Simulation summary

| Formula | Method | Remark | Refractive index n at λ = 633 nm |
|---|---|---|---|
| amorphous Sn<sub>25</sub>Zn<sub>5.8</sub>Ga<sub>5.4</sub>O<sub>63.8</sub> | r2SCAN with HSE06's shift | a learned potential made the glass | 2.050 |